DFT results

compound	space group	system	functional	remark	result
chalcopyrite Ga₂AsP	I-42d	P interstitial (Pᵢ)	r2SCAN with HSE06 band edges	-	donor level (+1/0) above Ev 0.80 eV; donor level (+1/0) below Ec 1.25 eV; acceptor level (0/-1) above Ev 0.98 eV; acceptor level (0/-1) below Ec 1.07 eV
wollastonite (CaSiO₃)	P-1	Ca vacancy (V_Ca), lattice site 2i, frac. coords [0.03, 0.25, 0.01]	HSE06	-	double donor level (+2/+1) above Ev 0.87 eV; double donor level (+2/+1) below Ec 5.79 eV; transition level (+1/-1) above Ev 1.63 eV; transition level (+1/-1) below Ec 5.03 eV; double acceptor level (-1/-2) above Ev 1.68 eV; double acceptor level (-1/-2) below Ec 4.98 eV
DyRbS₂	R-3m	S interstitial (Sᵢ)	r2SCAN+rVV10 with HSE06 band edges	further charges may be stable; 4f levels left out	transition level (+2/0) above Ev 0.44 eV; transition level (+2/0) below Ec 2.75 eV; transition level (0/-2) above Ev 3.02 eV; transition level (0/-2) below Ec 0.17 eV
TaBaF₇	Pa-3	F vacancy (V_F), 24d: 0.1, 0.13, 0.77	DD-RSH-CAM	-	donor level (+1/0) above Ev 8.90 eV; donor level (+1/0) below Ec 2.81 eV; acceptor level (0/-1) above Ev 11.40 eV; acceptor level (0/-1) below Ec 0.31 eV
a-O₀.₆In₀.₄	-	substitutional Ru on the In site (Ru_In), site average	r2SCAN	the same calculation in HSE06 failed its lab check; a learned potential made the glass; only 3 of 6 sites gave a value	acceptor level (0/-1) above Ev 2.40 eV
In₂Ba₃O₆	I4/mmm	substitutional Cl on the O site (Cl_O), 4e site (0, 0, 0.3)	r2SCAN with HSE06 band edges	further charges may be stable	donor level (+1/0) above Ev 2.09 eV; donor level (+1/0) below Ec 0.01 eV
α-AlCuCl₄	-	Cl vacancy (V_Cl)	DD-RSH-CAM	-	donor level (+1/0) above Ev 3.87 eV; donor level (+1/0) below Ec 3.51 eV; acceptor level (0/-1) above Ev 4.16 eV; acceptor level (0/-1) below Ec 3.21 eV
Ga₂CaS₄	Fddd	Ga interstitial (Gaᵢ)	r2SCAN with HSE06 band edges	-	transition level (+3/+1) above Ev 0.79 eV; transition level (+3/+1) below Ec 3.16 eV; transition level (+1/-1) above Ev 2.96 eV; transition level (+1/-1) below Ec 0.99 eV
AlGaSr₂Se₅	Cmc2₁	substitutional Si on the Al site (Si_Al)	r2SCAN+rVV10 with HSE06 band edges	-	donor level (+1/0) above Ev 1.13 eV; donor level (+1/0) below Ec 1.14 eV; acceptor level (0/-1) above Ev 1.48 eV; acceptor level (0/-1) below Ec 0.78 eV
CuYBaTe₂Se	Cmcm	substitutional Zr on the Y site (Zr_Y)	r2SCAN+rVV10 with HSE06 band edges	further charges may be stable	donor level (+1/0) above Ev 0.97 eV; donor level (+1/0) below Ec 0.30 eV
V₂Zn₄O₉	P2₁	vanadium-on-Zn antisite defect, 2a site at (0.28, 0.7, 0.39)	HSE06	-	triple donor level (+3/+2) above Ev 1.50 eV; triple donor level (+3/+2) below Ec 2.49 eV; double donor level (+2/+1) above Ev 2.10 eV; double donor level (+2/+1) below Ec 1.90 eV; donor level (+1/0) above Ev 2.90 eV; donor level (+1/0) below Ec 1.09 eV
α-Si3N4	P31c	B on Si's site, site 6c at 0.09 0.83 0.29	r2SCAN with HSE06 band edges	-	acceptor level (0/-1) above Ev 1.27 eV; acceptor level (0/-1) below Ec 4.87 eV
SrB₂O₄	Pbcn	H interstitial (Hᵢ)	DD-RSH-CAM	-	transition level (+1/-1) above Ev 5.99 eV; transition level (+1/-1) below Ec 3.38 eV
double perovskite TaYBa₂O₆	Fm-3m	substitutional W on the Ta site (W_Ta)	HSE06	The perfect crystal gains by a distortion that a defect or a carrier set off in another calculation, so it is probably unstable at 0 K, and these numbers are for the undistorted form	donor level (+1/0) above Ev 3.66 eV; donor level (+1/0) below Ec 1.30 eV; acceptor level (0/-1) above Ev 4.13 eV; acceptor level (0/-1) below Ec 0.84 eV; double acceptor level (-1/-2) above Ev 4.69 eV; double acceptor level (-1/-2) below Ec 0.27 eV
ZnMg₂S₃	Cc	S vacancy (V_S), 4a site at (0.38, 0.08, 0.13)	r2SCAN with HSE06 band edges	-	transition level (+2/0) above Ev 2.20 eV; transition level (+2/0) below Ec 1.90 eV; acceptor level (0/-1) above Ev 3.72 eV; acceptor level (0/-1) below Ec 0.38 eV; double acceptor level (-1/-2) above Ev 3.97 eV; double acceptor level (-1/-2) below Ec 0.13 eV
Zn2SiO4-III	Pnma	interstitial H	r2SCAN with HSE06 band edges	-	transition level (+1/-1) above Ev 4.34 eV; transition level (+1/-1) below Ec 0.37 eV
MgCa₂As₂	Cmc2₁	Mg vacancy (V_Mg)	r2SCAN+rVV10 with HSE06 band edges	further charges may be stable	double acceptor level (-1/-2) above Ev 0.55 eV; double acceptor level (-1/-2) below Ec 1.35 eV
Cd₂HgMgSe₄	I-42m	Cd-on-Mg antisite defect (Cd_Mg)	HSE06	-	transition level (+2/0) above Ev 0.00 eV; transition level (+2/0) below Ec 1.60 eV
SmOF	R-3m	F vacancy	HSE06	further charges may be stable; 4f levels left out	donor level (+1/0) above Ev 4.87 eV; donor level (+1/0) below Ec 1.37 eV; acceptor level (0/-1) above Ev 5.49 eV; acceptor level (0/-1) below Ec 0.75 eV
Cd₃MgTe₄	P-43m	Cd-on-Te antisite defect (Cd_Te)	HSE06	further charges may be stable	transition level (+2/0) above Ev 1.19 eV; transition level (+2/0) below Ec 0.81 eV
RuMg₂LiH₇	P6₃/mmc	Ru interstitial (Ruᵢ)	HSE06	-	transition level (+4/+2) above Ev 1.86 eV; transition level (+4/+2) below Ec 2.68 eV; double donor level (+2/+1) above Ev 2.72 eV; double donor level (+2/+1) below Ec 1.82 eV; donor level (+1/0) above Ev 3.34 eV; donor level (+1/0) below Ec 1.20 eV
K₂AlF₅·H₂O	Cmcm	substitutional Ba on the K site (Ba_K)	r2SCAN with HSE06 band edges	-	transition level (+1/-1) above Ev 6.85 eV; transition level (+1/-1) below Ec 1.50 eV
NiMgLa₂O₆	R-3	Ni vacancy (V_Ni)	r2SCAN with HSE06 band edges	further charges may be stable	double donor level (+2/+1) above Ev 0.83 eV; double donor level (+2/+1) below Ec 1.85 eV; donor level (+1/0) above Ev 0.88 eV; donor level (+1/0) below Ec 1.80 eV; transition level (0/-2) above Ev 1.36 eV; transition level (0/-2) below Ec 1.31 eV
Ba2Ti4O9F2	C2/m	S on F's site	HSE06	further charges may be stable	transition level (+3/+1) above Ev 2.55 eV; transition level (+3/+1) below Ec 1.56 eV; transition level (+1/-1) above Ev 2.79 eV; transition level (+1/-1) below Ec 1.33 eV
TaAlO₄	Pbcn	Al vacancy (V_Al)	HSE06	-	transition level (+3/+1) above Ev 0.84 eV; transition level (+3/+1) below Ec 4.12 eV; donor level (+1/0) above Ev 0.89 eV; donor level (+1/0) below Ec 4.06 eV
GaAlP2	R3m	P on Al's site	r2SCAN with HSE06 band edges	-	double donor level (+2/+1) above Ev 1.17 eV; double donor level (+2/+1) below Ec 1.09 eV; donor level (+1/0) above Ev 1.44 eV; donor level (+1/0) below Ec 0.83 eV; acceptor level (0/-1) above Ev 2.10 eV; acceptor level (0/-1) below Ec 0.16 eV
β-Li₃BN₂	-	B-on-N antisite defect (B_N), 4e site (0.07, 0.56, 0.78)	DD-RSH-CAM	-	double donor level (+2/+1) above Ev 0.29 eV; double donor level (+2/+1) below Ec 5.64 eV; donor level (+1/0) above Ev 1.60 eV; donor level (+1/0) below Ec 4.32 eV; acceptor level (0/-1) above Ev 3.44 eV; acceptor level (0/-1) below Ec 2.48 eV
half-Heusler CoHfSb	F-43m	substitutional N on the Sb site (N_Sb)	r2SCAN with HSE06 band edges	further charges may be stable	transition level (-3/-4) above Ev 1.11 eV; transition level (-3/-4) below Ec 0.36 eV
Mg2SeS	R-3m	Se vacancy	DD-RSH-CAM	further charges may be stable	double donor level (+2/+1) above Ev 2.38 eV; double donor level (+2/+1) below Ec 1.03 eV; donor level (+1/0) above Ev 2.54 eV; donor level (+1/0) below Ec 0.87 eV
AlCuBr₄	P-42c	substitutional Mg on the Cu site (Mg_Cu)	HSE06	-	transition level (+1/-1) above Ev 3.11 eV; transition level (+1/-1) below Ec 0.88 eV
Ho₃LiGe₂O₈F₂	C2/c	substitutional S on the F site (S_F)	HSE06	further charges may be stable; 4f levels left out	transition level (+3/+1) above Ev 2.47 eV; transition level (+3/+1) below Ec 3.71 eV; transition level (+1/-1) above Ev 2.64 eV; transition level (+1/-1) below Ec 3.54 eV
Hf₂CN₄	P-3m1	Cu interstitial (Cuᵢ)	HSE06	-	transition level (+1/-1) above Ev 2.66 eV; transition level (+1/-1) below Ec 0.89 eV